First-principles data

crystal & space group & functional & states at the Fermi level per eV per atom of its element (W 5d) & states at the Fermi level per eV per atom of its element (Rh 4d) & states at the Fermi level per eV per atom of its element (Ir 5d) \\
\hline
tetragonal Ir₉RhW₂ & P4/mmm & DFT-r2SCAN & 0.53 & 1.61 & 0.60 \\